{"compound": "SiGe(001)–TaB2 interface", "method": "r²SCAN with HSE06 band edges", "remark": "this method failed its lab check", "electron barrier [eV]": 0.66, "hole barrier [eV]": 0.37}
{"compound": "V6GaAl5", "space_group": "Immm", "method": "r2SCAN meta-GGA", "remark": "The state that began with all its spins parallel has lost its moments, and lies 57 meV per spin above this order in r2SCAN, which is far less than parallel spins do in the model. So its spins don't follow the model, and none of these values can be relied on", "Neel temperature [K]": 1220, "mean field temperature [K]": 1770, "Curie Weiss temperature [K]": -1830, "magnon bandwidth [meV]": 642, "fastest magnon speed [km/s]": 210}
{"compound": "Sr5ZnGa2", "space_group": "I4/mcm", "method": "r2SCAN meta-GGA", "shear modulus [GPa]": 12.0, "Young's modulus [GPa]": 30.7, "Poisson ratio": 0.28, "density [g/cm³]": 3.72, "hydrostatic bulk modulus [GPa]": 23.7, "universal anisotropy index": 1.3}
{"compound": "2H-MoS2", "method": "r²SCAN+rVV10", "energy above hull [meV/atom]": 0.0, "cohesive energy [eV/atom]": 5.04, "density [g/cm³]": 4.90, "measured": "cohesive energy 1488.1 kJ/mol (molybdenite-2H, 298 K, enthalpy of atomisation from thermochemical data), density 5.05 g/cm³ (molybdenite)"}
{"compound": "Au3Ge2Sb2", "space_group": "C2/m", "method": "r2SCAN meta-GGA", "mean Bader charge (Au) [e]": -0.58, "mean Bader charge (Ge) [e]": 0.43, "mean Bader charge (Sb) [e]": 0.44}
{"compound": "LaCoSiN", "space_group": "P4/nmm", "method": "r2SCAN meta-GGA", "volume [Å³ per atom]": 15.1}
{"compound": "InAsP (93.75% P)–InGaAs (50% In) heterointerface, strained to InP (001)", "method": "HSE06 + SOC", "electron barrier from the first layer into the second [eV]": -0.263, "hole barrier from the first layer into the second [eV]": -0.394, "calculated first layer's gap [eV]": 1.309, "calculated second layer's gap [eV]": 0.652}
{"compound": "W2NbVTe8", "space_group": "Imm2", "method": "DFT-LDA", "remark": "doubtful: it includes the strain energy of another functional's geometry", "energy of mixing from WVTe4 and WNbTe4 in the P-6m2 structure [meV/atom]": 7.060}